Simulation summary

SrZnGe in P63/mmc, #194 | DFT (r2SCAN) | formation energy relative to the convex hull: 15 meV atom⁻¹ | cohesive energy: 3.00 eV/atom | D(EF): 0.23 per eV per atom | bare electronic specific heat coefficient γ: 1.62 mJ/(mol K²) | theoretical density: 5.08 g/cm3